{"compound": "RuAl2", "space_group": "Cmcm", "method": "PBEsol", "unit cell volume [Å³]": 164.6, "number of atoms in the cell": 12, "volume per atom [Å³]": 13.72}
{"compound": "Ag₂AlSr₂", "space_group": "Immm, orthorhombic", "method": "MS-B86bl", "unit cell volume (10 atoms) [Å³]": 279.2}
{"compound": "CdPb₄STe₄", "space_group": "R3m, rhombohedral", "method": "PET-OMat-S (machine-learned potential)", "unit cell volume (hexagonal axes) [Å³]": 968.6, "number of formula units Z": 3, "volume per atom [Å³]": 32.29}
{"compound": "Li2SnBr6", "space_group": "P-31m", "method": "vdW-DF", "unit cell volume [Å³]": 271.4, "number of formula units Z": 1}
{"compound": "CaLaZn", "space_group": "I4mm", "method": "r2SCAN", "unit cell volume (6 atoms) [Å³]": 183.8, "volume per atom [Å³]": 30.63}
{"compound": "Ti35N36", "space_group": "P3m1", "method": "r2SCAN", "unit cell volume [Å³]": 673.1, "number of formula units Z": 1}
{"compound": "RuTa₅", "space_group": "C2/m, monoclinic", "method": "PBEsol", "unit cell volume (Z = 2) [Å³]": 201.7}
{"compound": "cubic silicon nitride", "method": "AM05", "unit cell volume [Å³]": 467.4, "number of formula units Z": 8}
{"compound": "Ba₂O₆TiZr", "space_group": "P4mm, tetragonal", "method": "PBEsol", "unit cell volume [Å³]": 138.1, "number of atoms in the cell": 10, "volume per atom [Å³]": 13.81}
{"compound": "Au₂O₈Pb₅", "space_group": "I4/mmm, tetragonal", "method": "WC", "unit cell volume (30 atoms) [Å³]": 471.6, "volume per atom [Å³]": 15.72}
{"compound": "K₂NpO₆Y₂", "space_group": "C2/m, monoclinic", "method": "r2SCAN", "unit cell volume (Z = 2) [Å³]": 393.8, "volume per atom [Å³]": 17.90}
{"compound": "hexagonal H₃LaO₃", "method": "PET-OMat-S (machine-learned potential)", "unit cell volume [Å³]": 145.6, "number of formula units Z": 2}